DFT results

MoSiW (space group Pmmn) | PBEsol | cell volume V: 88.08 Å³ | number of formula units Z: 2
AlAs4GaSr3 (space group Cm) | r²SCAN | unit cell volume (Z = 2): 492.0 Å³
Bi2CeCoNi (space group P4/nmm) | PBEsol | unit cell volume (Z = 2): 204.4 Å³ | volume per atom: 20.44 Å³
TlTaF6 (space group R-3) | rev-vdW-DF2 | unit cell volume (hexagonal axes): 629.2 Å³ | number of formula units Z: 3
HfS2Se4Sn2 (space group Cm) | PET-OMat-S+D3(BJ) (machine-learned potential) | cell volume V (18 atoms): 440.4 Å³
V2ZnZr3 (space group P4/mmm) | LDA (remark: not the ground state; doubtful) | unit cell volume (6 atoms): 102.2 Å³
MnTa4S10 (space group R3m) | r2SCAN+rVV10 | unit cell volume (hexagonal axes): 865.8 Å³ | number of formula units Z: 3
Au3In3Pd2 (space group P-62m) | MACE-MPA-0 (machine-learned potential) | unit cell volume: 154.5 Å³ | number of formula units Z: 1 | volume per atom: 19.31 Å³
GaIr2Pd (space group P4/mmm) | OFR2 | unit cell volume: 56.53 Å³ | number of atoms in the cell: 4
Bi2In2Sn5 (space group C2/m) | r2SCAN+rVV10 | unit cell volume (18 atoms): 504.0 Å³ | volume per atom: 28.00 Å³
ordered Sn0.125Si0.875 (space group R3) | PET-OMat-S (machine-learned potential) | volume of the unit cell (hexagonal axes): 476.4 Å³ | number of atoms in the cell: 24
chalcopyrite CdGeP2 (space group I-42d) | r²SCAN | unit cell volume: 359.5 Å³ | number of atoms in the cell: 16
ErFeC4 (space group I4/mmm) | PBE | volume of the conventional unit cell: 436.8 Å³ | number of formula units Z: 8
AgAu4Sb (space group Cmmm) | r²SCAN | volume of the conventional unit cell (12 atoms): 226.5 Å³
AgSTeY (space group Cmm2) | BEEF-vdW | volume of the unit cell (Z = 4): 416.9 Å³
BiEr2N2 (space group I4/mmm) | r²SCAN | cell volume V (10 atoms): 194.6 Å³ | volume per atom: 19.46 Å³
1T-titanium diselenide | PBE+D3(BJ) | unit cell volume (Z = 1): 61.56 Å³
alpha-ThSi2-type LaGe2 (space group I41/amd) | PBE | volume of the unit cell: 292.2 Å³ | number of atoms in the cell: 12
Sr2HfAlO6 (space group Fm-3m) | LDA | volume of the conventional unit cell: 475.5 Å³ | number of formula units Z: 4 | volume per atom: 11.89 Å³
MgO2Zn (space group R3m) | PBE | unit cell volume (hexagonal axes): 147.3 Å³ | number of formula units Z: 3
CrMoN4V2 (space group P-3m1) | r²SCAN | cell volume V (8 atoms): 70.29 Å³ | volume per atom: 8.786 Å³
Ge7Ni7PtSi (space group Cm) | MACE-MPA-0 (machine-learned potential) | cell volume V: 446.2 Å³ | number of formula units Z: 2 | volume per atom: 13.95 Å³
AsAu5 (space group R32) | SevenNet-l3i5 (machine-learned potential) | cell volume (hexagonal axes): 332.4 Å³ | number of atoms in the cell: 18
O4SiSn (space group I4_1md) | PBEsol | cell volume: 240.9 Å³ | number of formula units Z: 4
CuIr3Si4Zr2 (space group P-4m2) | optPBE-vdW | conventional cell volume (10 atoms): 159.8 Å³
Al2CuIr (space group Fm-3m) | MACE-MPA-0 (machine-learned potential) | unit cell volume: 214.8 Å³ | number of formula units Z: 4 | volume per atom: 13.43 Å³
Ba3Lu4O9 (space group R3) | MACE-MPA-0 (machine-learned potential) | volume of the conventional unit cell (hexagonal axes): 787.8 Å³ | number of atoms in the cell: 48
Sr3Mn2O5Cl2 (space group I4/mmm) | r2SCAN+U | unit-cell volume: 372.7 Å³ | number of formula units Z: 2
GeSiSrZn2 (space group I4mm) | PET-OMat-S (machine-learned potential) | unit cell volume (10 atoms): 202.6 Å³
O12ThTl2U3 (space group R-3m) | r²SCAN | conventional cell volume (hexagonal axes): 1116 Å³ | number of formula units Z: 3
wurtzite gallium phosphide (space group P6_3mc) | r2SCAN+D4 | conventional cell volume (4 atoms): 80.06 Å³ | volume per atom: 20.01 Å³
willemite-II silicon nitride | PBE | unit cell volume: 275.9 Å³ | number of atoms in the cell: 28 | volume per atom: 9.852 Å³